Computed values

When bcc indium metal is calculated with DFT (PBE), the volume of the unit cell (2 atoms) is 55.52 Å³.